Computed values

Lu₂PtAg [No. 123] / SCAN / volume of the unit cell (4 atoms): 81.04 Å³ / volume per atom: 20.26 Å³